Computed values

r2SCAN+rVV10 gives InIr₂Te₃ (P3̄m1, No. 164) a field gradient's asymmetry (In) of 0.00, a field gradient Vzz (Te) of -8.59 ×10²¹ V/m² and a field gradient's asymmetry (Te) of 0.72.

r2SCAN predicts that NaBa₄B₃N₆ (Im3̄m, No. 229) has a field gradient's asymmetry (B) of 0.00, a quadrupole coupling size (B) of 3.34 MHz, a highest NQR line (B) of 1.67 MHz, a field gradient Vzz (N) of -0.40 ×10²¹ V/m², a field gradient's asymmetry (N) of 0.00 and a quadrupole coupling size (N) of 0.200 MHz.

r2SCAN gives CsNa₄Au₃F₁₂ (Im3̄, No. 204) a field gradient's asymmetry (F) of 0.11.

r2SCAN gives Ca2NiAl4Si2 (I4/mmm) a field gradient's asymmetry (Al) of 0.70, a quadrupole coupling size (Al) of 10.2 MHz, a highest NQR line (Al) of 2.84 MHz, a field gradient Vzz (Si) of -0.24 ×10²¹ V/m² and a field gradient's asymmetry (Si) of 0.00.

r2SCAN gives Ti₃Co₂Au (P4/mmm, No. 123) a field gradient's asymmetry (Co) of 0.00.

r2SCAN predicts that Mg₄HfPt₅ (P4/mmm, No. 123) has a field gradient's asymmetry (Hf) of 0.00.

r2SCAN+rVV10 gives Sr₃AsCl₃ (Pm3̄m, No. 221) a field gradient's asymmetry (Cl) of 0.00, a quadrupole coupling size (Cl) of 7.88 MHz and a highest NQR line (Cl) of 3.94 MHz.

r2SCAN predicts that CsTlIrF₆ (P312, No. 149) has a field gradient's asymmetry (Cs) of 0.00, a field gradient Vzz (Tl) of 11.3 ×10²¹ V/m² and a field gradient's asymmetry (Tl) of 0.00.

r2SCAN+U predicts that YCu3Co4O12 (Im-3) has a field gradient's asymmetry (Co) of 0.00, a quadrupole coupling size (Co) of 26.3 MHz, a highest NQR line (Co) of 5.64 MHz, a field gradient Vzz (O) of -13.4 ×10²¹ V/m², a field gradient's asymmetry (O) of 0.09 and a quadrupole coupling size (O) of 8.28 MHz.

r2SCAN gives LiLa3SnS7 (P63) a field gradient's asymmetry (Sn) of 0.00.

r2SCAN gives Ni4Pt5 (I4/mmm) a field gradient's asymmetry (Ni) of 0.94.

r2SCAN predicts that NaLi₃Pa₄O₁₂ (Im3̄, No. 204) has a field gradient's asymmetry (Pa) of 0.00, a field gradient Vzz (O) of -0.45 ×10²¹ V/m², a field gradient's asymmetry (O) of 0.98, a quadrupole coupling size (O) of 0.278 MHz and a highest NQR line (O) of 0.074 MHz.

r2SCAN+U gives ZnCo2O4 (Fd-3m) a field gradient's asymmetry (O) of 0.00, a quadrupole coupling size (O) of 0.114 MHz and a highest NQR line (O) of 0.034 MHz.

r2SCAN predicts that Hf2IrIn (P4/mmm) has a field gradient's asymmetry (Hf) of 0.00, a field gradient Vzz (In) of -12.7 ×10²¹ V/m² and a field gradient's asymmetry (In) of 0.00.

r2SCAN predicts that Zr₄AuC₂P (P6̄m2, No. 187) has a field gradient's asymmetry (C) of 0.00, a field gradient Vzz (P) of -0.81 ×10²¹ V/m² and a field gradient's asymmetry (P) of 0.00.

r2SCAN gives Sc₅HfAu₆ (Immm, No. 71) a field gradient's asymmetry (Hf) of 0.69.

r2SCAN gives BaNp₂N₄ (Fd3̄m, No. 227) a field gradient's asymmetry (N) of 0.00.

r2SCAN+rVV10 predicts that Sr₂Au₂SbP (P6̄m2, No. 187) has a field gradient's asymmetry (P) of 0.00.